Simulation summary

| formula | space group | theory | result |
|---|---|---|---|
| calcium nitride fluoride (Ca₂NF) | I4₁/amd, #141 | r2SCAN+rVV10 | cell volume V 241.1 Å³; number of atoms in the cell 16 |
| Sc₂MoO₆ | P321, #150 | r2SCAN+U | unit-cell volume 314.0 Å³; number of formula units Z 3 |
| Ni2AuIn | I-4m2 | MACE-MPA-0 (machine-learned potential) | conventional cell volume (8 atoms) 118.7 Å³ |
| Na₇V₂O₂Cl₉ | Immm, #71 | r2SCAN+U+rVV10 | volume of the unit cell 780.4 Å³; number of formula units Z 2 |
| NaInSnF₆ | P312, #149 | LDA | conventional cell volume (Z = 1) 147.3 Å³ |
| BaDy₂NiO₅ | Immm, #71 | HSE06 | unit cell volume (Z = 2) 244.3 Å³; volume per atom 13.57 Å³ |
| Fe₃Ir₃Si₂ | R3m, #160 | r2SCAN | unit cell volume (hexagonal axes) 307.0 Å³; number of formula units Z 3 |
| Na2AlH5 | P4/mmm | mBEEF | unit-cell volume (8 atoms) 96.83 Å³; volume per atom 12.10 Å³ |
| V₃Ir₂Pt₃ | Immm, #71 | r2SCAN | cell volume 228.6 Å³; number of formula units Z 2; volume per atom 14.29 Å³ |
| PbTaSbO₆ | F-43m, #216 | PBE | cell volume V (36 atoms) 503.5 Å³ |
| KLi₂P | R-3m, #166 | r2SCAN | cell volume V (hexagonal axes) 264.7 Å³; number of formula units Z 3 |
| MnCo2Pd | P4mm | r2SCAN | unit-cell volume 51.31 Å³; number of atoms in the cell 4; volume per atom 12.83 Å³ |
| VWS₃Se | P3m1, #156 | r2SCAN+D3(BJ)-ATM | unit cell volume 222.4 Å³; number of atoms in the cell 12 |
| Cu5Sn7 | I4mm | r2SCAN+rVV10 | unit cell volume (Z = 2) 479.3 Å³ |
| Ir₆Zn₃AlGa₂ | Immm, #71 | r2SCAN+SOC | unit cell volume 325.4 Å³; number of atoms in the cell 24; volume per atom 13.56 Å³ |
| ordered W₀.₅Mo₀.₅GeAs | Cm, #8 | HSE06 | unit-cell volume 199.0 Å³; number of atoms in the cell 12 |